Simulation summary

monoclinic B6F2O11Sr3 (P21), V_O, Wyckoff site 2a, (x, y, z) = (0.31, 0.02, 0.69), atomic chemical potentials minimizing the defect formation energy by r2SCAN with HSE06 band edges (remark: further charges may be stable) => defect formation energy E^f for a mid-gap Fermi level 1.77 eV